Simulation summary

r2SCAN+SOC run on Ti₄GaC₂ (titanium gallium carbide) (Cmcm, No. 63), neutral Ga-on-C antisite, 42-atom cell, from the pure elements (remark: doubtful: it includes the strain energy of another functional's geometry) finished: formation energy = 3.95 eV